Calculated properties

crystal	symmetry	system	method	remark	γel [mJ/(mol K²)]
Y3FeAl5	P-62m	-	PBEsol+DMFT	not the ground state	33.660
manganese tetraboride (MnB4)	Immm	(001) plane strained biaxially by +1%	PBEsol+DMFT	-	10.725
HfMoS4	R3m	-	PBEsol+DMFT	-	2.400
(100)-oriented Ni5Sn surface	Cmmm	3.7 Å thick	PBEsol+DMFT	-	91.74
Mo2Zn	P-3m1	-	PBEsol+DMFT	-	2.796
TiZr2Al	I4/mmm	-	PBEsol+DMFT	-	9.412
Ti4NbCo5	P4/mmm	-	PBEsol+DMFT	-	48.89
Cd2CoPtN	P4/mmm	-	PBEsol+DMFT	-	37.190
CoIrAgCu	Pmm2	-	PBEsol+DMFT	-	55.52
Mg2V3O8	P6_3mc	-	PBEsol+DMFT	-	107.58
Sc4RhCo3	P4/mmm	-	PBEsol+DMFT	-	13.704
(100)-oriented MoCo3 surface	Pmmn	6.0 Å thick	PBEsol+DMFT	-	44.12
AlMnNi2C	P4/mmm	-	PBEsol+DMFT	-	9.120
MgTaRu2	P4/mmm	-	PBEsol+DMFT	-	5.128
gamma′-TiCo3	-	uniaxial [111] strain of +0.8%	PBEsol+DMFT	-	23.152
Hf4TiAl3	Fmmm	+1.5% biaxial strain in the (001) plane	PBEsol+DMFT	-	30.296